Task: estimate the r2SCAN+U+rVV10 result for MnPbNa₂Cl₆ [R3, #146].
Answer: VBM-referenced center of mass of the occupied Cl 3p partial DOS -2.09 eV

Q: What does r2SCAN+rVV10 give for OsPbBr₆ [C2/c, #15]?
A: The VBM-referenced center of mass of the occupied Br 4p partial DOS is -2.78 eV.

Q: What does r2SCAN+rVV10 give for K2TlInI4 [P2/m]?
A: The VBM-referenced center of mass of the occupied In 5s partial DOS is -2.51 eV, the occupation n_5p per In atom is 0.9, the occupation n_5p per I atom is 5.5 and the VBM-referenced center of mass of the occupied I 5p partial DOS is -1.71 eV.

Task: estimate the r2SCAN+U result for NpCs₃Br₆ [P2₁/c, #14].
Answer: VBM-referenced center of mass of the occupied Br 4p partial DOS -2.28 eV

Task: estimate the r2SCAN+rVV10 result for LaBaCl₅ [C2/c, #15].
Answer: VBM-referenced center of mass of the occupied Cl 3p partial DOS -1.54 eV

Task: estimate the r2SCAN+rVV10 result for AcCsS₂ [R3̄m, #166].
Answer: VBM-referenced center of mass of the occupied S 3p partial DOS -0.76 eV

Task: estimate the r²SCAN result for ordered Mg₀.₅Zn₀.₅SiAs₂ [I4̄, #82].
Answer: VBM-referenced center of mass of the occupied As 4p partial DOS -2.68 eV

Q: What does r²SCAN give for LiAgPu2Se4 [P2/m]?
A: The VBM-referenced center of mass of the occupied Se 4p partial DOS is -2.95 eV.

Q: What does r2SCAN+rVV10 give for SnCrSe₃ [R3̄, #148]?
A: The VBM-referenced center of mass of the occupied Se 4p partial DOS is -2.90 eV.

Task: estimate the r2SCAN+U+rVV10 result for CrPbNaCl₆ [P3̄1c, #163].
Answer: VBM-referenced center of mass of the occupied Cl 3p partial DOS -2.16 eV

Q: What does r2SCAN+rVV10 give for In₃Tl₂CsI₆ [C2/m, #12]?
A: The VBM-referenced center of mass of the occupied In 5s partial DOS is -3.07 eV, the occupation n_5p per In atom is 1.0, the occupation n_5p per I atom is 5.3 and the VBM-referenced center of mass of the occupied I 5p partial DOS is -2.20 eV.

Q: What does r2SCAN+rVV10 give for Li₂CsSbS₄ [I4̄2m, #121]?
A: The VBM-referenced center of mass of the occupied S 3p partial DOS is -1.34 eV.

Q: What does r2SCAN+rVV10 give for CuMg2InSe4 [Cm]?
A: The VBM-referenced center of mass of the occupied Se 4p partial DOS is -3.34 eV.

Task: estimate the r²SCAN result for SnCuGdSe₃ [Cmcm, #63].
Answer: VBM-referenced center of mass of the occupied Sn 5s partial DOS -5.96 eV, occupation n_5p per Sn atom 1.5, occupation n_4p per Se atom 4.7 and VBM-referenced center of mass of the occupied Se 4p partial DOS -2.81 eV

Q: What does r2SCAN+rVV10 give for Cs₂GeSe₃ [C2/m, #12]?
A: The VBM-referenced center of mass of the occupied Se 4p partial DOS is -1.33 eV.

Q: What does r2SCAN+rVV10 give for MnSbSe₂Cl [C2/m, #12]?
A: The VBM-referenced center of mass of the occupied Se 4p partial DOS is -2.99 eV, the occupation n_3p per Cl atom is 5.6 and the VBM-referenced center of mass of the occupied Cl 3p partial DOS is -3.22 eV.